First-principles data

Q: What does PBEsol give for BaMg2Cu2 in Fmmm, no. 69?
A: The unit-cell volume is 454.7 Å³ and the number of formula units Z is 4.

Task: estimate the PET-OMat-S (machine-learned potential) result for AgPS in Pnma, no. 62.
Answer: unit-cell volume (12 atoms) 255.3 Å³

Task: estimate the r²SCAN result for La2PtAs2 in P63/mmc.
Answer: unit-cell volume 254.5 Å³ and number of atoms in the cell 10

Q: What does r2SCAN+rVV10 give for Hf6Zr3N in Cmc21, no. 36?
A: The unit-cell volume is 823.6 Å³ and the number of formula units Z is 4.